At the DFT (r2SCAN) level, Ga2SbS (space group C2/m) shows a cell volume V (Z = 2) of 166.0 Å³ and a volume per atom of 20.75 Å³.
At the DFT (r2SCAN) level, Ti3NbMn4 (space group Pmmm) shows a cell volume V (8 atoms) of 109.8 Å³ and a volume per atom of 13.72 Å³.
At the DFT (r2SCAN) level, PbSrAsSbO6 (space group F-43m) shows a cell volume V of 533.7 Å³ and a number of atoms in the cell of 40.
At the PET-OMat-S (machine-learned potential) level, PbSi4C5 (space group Cm) shows a cell volume V of 235.8 Å³ and a number of formula units Z of 2.
At the hybrid DFT (HSE06) level, Pb2MnSi2O7Br (space group P4bm) shows a cell volume V (26 atoms) of 396.5 Å³ and a volume per atom of 15.25 Å³.
At the DFT (r2SCAN) level, SrPtAl11 (space group C2/m) shows a cell volume V of 456.6 Å³ and a number of atoms in the cell of 26.
According to DFT (r2SCAN), rock-salt HfB (space group Fm-3m) has a cell volume V (8 atoms) of 112.3 Å³.
According to hybrid DFT (HSE06), NbV2Ru6Zn3 (space group Immm) has a cell volume V of 325.2 Å³ and a number of formula units Z of 2.
According to HSEsol, V6SiAs (space group Pm-3) has a cell volume V of 99.70 Å³ and a number of atoms in the cell of 8.
At the DFT (r2SCAN) level, MgSc3Ag2 (space group P4/mmm) shows a cell volume V of 126.3 Å³, a number of formula units Z of 1 and a volume per atom of 21.06 Å³.
At the PET-OMat-S (machine-learned potential) level, Ta2NbN3 (space group P-62m) shows a cell volume V (Z = 2) of 139.7 Å³ and a volume per atom of 11.64 Å³.
At the r²SCAN+U level, PbCrO3 (space group Pnma) shows a cell volume V (Z = 4) of 230.2 Å³ and a volume per atom of 11.51 Å³.
According to DFT (r2SCAN), ZGP (ZnGeP2) (space group Pna21) has a cell volume V (Z = 4) of 318.6 Å³.
At the DFT (r2SCAN) level, BaZn2AlSi (space group Imm2) shows a cell volume V (Z = 2) of 212.7 Å³.
According to DFT-PBEsol, Ge3Si3N8 (space group C2) has a cell volume V of 291.8 Å³ and a number of formula units Z of 2.
According to optB88-vdW, ordered Sn0.25Ge0.75S (space group Pm) has a cell volume V of 185.0 Å³, a number of atoms in the cell of 8 and a volume per atom of 23.12 Å³.